Computed values

formula	space group	theory	vibrational contribution to the entropy at 50 K [J/(mol K)]	vibrational contribution to the entropy at 100 K [J/(mol K)]	vibrational contribution to the entropy at 200 K [J/(mol K)]	vibrational contribution to the entropy at 298 K [J/(mol K)]	vibrational contribution to the entropy at 600 K [J/(mol K)]	vibrational contribution to the entropy at 1000 K [J/(mol K)]
InF2	#12	r²SCAN	10.5	28.8	62.4	87.6	136.5	174.0
InCrB2O6	#148	r2SCAN+U	4	23	78	131	259	372
CoCs3Br5	#140	r2SCAN+U+rVV10	123.3	243.9	386.1	473.4	628.2	742.5
SnMg2GeP4	#82	r²SCAN	19.2	61.6	145.6	211.2	341.6	440.8
Cu3AgO4	#84	r²SCAN	17.6	53.6	124.8	183.2	307.2	404.8
CrP2O8	C2/c	r²SCAN	9	34	99	158	302	430
GaCoNiO4	#91	r2SCAN+U	2.8	17.5	61.6	105.7	207.2	291.2
CoCs3Cl5	#140	r2SCAN+U+rVV10	90.0	195.3	329.4	414.0	567.9	681.3